{"formula": "Ca2Cu4SnSb3", "sg": "P-4m2", "xc": "r2SCAN", "5s orbital population per Sb atom (occupied states)": 1.7, "antimony 5s band centre (filled states only, Fermi level at zero) [eV]": -9.85, "5p orbital population per Sb atom (occupied states)": 4.2, "antimony 5p band centre (filled states only, Fermi level at zero) [eV]": -3.31}
{"formula": "VWAuPt", "sg": "Pmmm, #47", "case": "fixed VWRhPt cell", "xc": "PBEsol", "remark": "doubtful: a reported test of magnetic order or of stability may not show what is said of it", "resistivity ρ at 300 K [μΩ cm]": 28.0}
{"formula": "Y₃Au₂Pd₃", "sg": "P-62m, #189", "xc": "SG4", "heat of formation [eV atom⁻¹]": -0.84}
{"formula": "SrMgPaN3", "sg": "P21/m", "xc": "r2SCAN shifted to the HSE06 gap", "direct absorption onset at α = 1 μm⁻¹ [eV]": 3.29, "calculated offset of the absorption onset above the band gap [eV]": 0.21, "direct absorption onset at α = 10 μm⁻¹ [eV]": 3.68, "589 nm absorption coefficient due to k-conserving transitions [per μm]": 0.00, "photovoltaic efficiency limit of a 0.5 μm film from direct optical transitions [%]": 2.3}
{"formula": "Ba₄OBr₆", "sg": "P6₃mc, #186", "xc": "r2SCAN and r2SCAN+rVV10", "remark": "signs depend on the cell's orientation", "electronic contribution to the Pockels coefficient r13 [pm/V]": -0.10, "electronic contribution to the Pockels coefficient r51 [pm/V]": -0.10, "electronic contribution to the Pockels coefficient r33 [pm/V]": 0.06}
{"formula": "Na₂CeS₃", "sg": "C2/m, #12", "case": "temperature: 300 K", "xc": "r2SCAN", "lattice contribution to the thermal conductivity along a within one grain of size 100 nm [W m-1 K-1]": 1.7, "intragranular κ_lat along the b axis (grain size 100 nm) [W m-1 K-1]": 1.5, "κL ∥ c (within one 100 nm grain) [W m-1 K-1]": 1.1}
{"formula": "Pt₄Ge₃Sb₂Te₃", "sg": "P-1, #2", "xc": "r2SCAN+rVV10", "average volume per atom [Å³ per atom]": 21.6}
{"formula": "La2Hf2O5S2", "sg": "I4/mmm", "xc": "r2SCAN", "Frohlich constant for electrons": 2.04, "electron polaron binding energy Ep [meV]": 130, "electron polaron mass [m₀]": 1.3, "dimensionless Fröhlich hole–phonon coupling constant": 2.24}
{"formula": "YbPS₄", "sg": "I4₁/acd, #142", "xc": "r2SCAN", "mean Bader charge on ytterbium atoms [e]": 1.87, "mean Bader charge on phosphorus atoms [e]": 1.71, "mean Bader charge on sulfur atoms [e]": -0.90}
{"formula": "BaSbSe₂F", "sg": "P-1, #2", "case": "conduction electrons", "xc": "HSE06 with spin–orbit coupling", "maximum power factor divided by relaxation time at room temperature [×10¹⁰ W/(m K² s)]": 7.7, "maximum power factor divided by relaxation time at 600 K [×10¹⁰ W/(m K² s)]": 25, "maximum power factor divided by relaxation time at 900 K [×10¹⁰ W/(m K² s)]": 46}
{"formula": "YPd₁₄Au", "sg": "P4/mmm, #123", "xc": "r2SCAN", "free-carrier plasma frequency [eV]": 4.20, "square root of the mean-square Fermi velocity [×10⁵ m/s]": 2.90, "ρ·λ [×10⁻¹⁶ Ω m²]": 9.83, "ωp,min [eV]": 3.75, "Drude plasma energy (maximum over directions) [eV]": 4.40, "ρλ product along the best axis [×10⁻¹⁶ Ω m²]": 9.09}
{"formula": "BaF₂(110)/BeO(11-20) interface", "xc": "r2SCAN+rVV10", "work of separation W_sep [J/m2]": 0.533, "shortest interatomic distance across the interface [Å]": 1.59, "potential step due to the interface dipole [eV]": -1.90}
{"formula": "Ca₃ZnO", "sg": "Pm-3m, #221", "xc": "r2SCAN", "average volume per atom [Å³ per atom]": 22.2}
{"formula": "Li3PbMnO6", "sg": "P1", "xc": "HSE06", "calculated band gap [eV]": 1.51}
{"formula": "La₄VOSe₆", "sg": "P6₃mc, #186", "xc": "r2SCAN", "magnitude of e²qQ/h at the O site [MHz]": 0.431, "highest nuclear quadrupole resonance frequency of oxygen [MHz]": 0.129}
{"formula": "AlCr₄Se₈", "sg": "F-43m, #216", "xc": "r2SCAN", "square root of the per-axis mean-square displacement (MSD) of Al at 298 K [Å]": 0.099, "square root of the per-axis mean-square displacement (MSD) of Cr at 298 K [Å]": 0.109, "square root of the per-axis mean-square displacement (MSD) of Se at 298 K [Å]": 0.105}
{"formula": "Ti₂CH₂", "sg": "P-3m1, #164", "case": "spin-orbit: if heavy", "xc": "phonons alone in r2SCAN, at 300 K", "phonon-limited electrical resistivity at room temperature [μΩ cm]": 8.02, "conduction-electron mean free path at room temperature calculated with r2SCAN plus any correction for spin-orbit interaction [nm]": 24.9}
{"formula": "CsCl-type HfOs", "xc": "r2SCAN", "elastic modulus c11 [GPa]": 443, "elastic modulus c12 [GPa]": 134, "elastic modulus c44 [GPa]": 117}
{"formula": "BaNbP₂O₈", "sg": "C2/m, #12", "xc": "HSE06", "lowest zone-center optical phonon frequency (negative if imaginary) [cm-1]": 55.78}
{"formula": "Nb₃CoIr₂Al₆", "sg": "Cmmm, #65", "xc": "SevenNet-l3i5 (machine-learned potential)", "remark": "doubtful: it relaxed to a cell whose proportions differ from the given one's by over 8%", "ω_max(Γ) of the simulation cell [cm-1]": 371.4}
{"formula": "C₁₀H₂₄Cu₂N₄O₈", "sg": "P-1, #2", "case": "pressurized to 1 GPa", "xc": "rVV10", "remark": "not the ground state; doubtful: two programs disagree under rVV10", "effective mass of electrons [m₀]": 3.12}
{"formula": "KMnVS3", "sg": "Cmcm", "xc": "r2SCAN", "calculated band gap [eV]": 0.19}
{"formula": "C₂₆H₃₀N₄O₉", "sg": "C2, #5", "xc": "HSE06", "calculated band gap [eV]": 3.70}
{"formula": "amorphous Si₀.₆₁B₀.₃₉ (2.450 g/cc)", "xc": "r2SCAN+rVV10", "remark": "a learned potential made the glass", "scalar pressure P [GPa]": -0.3}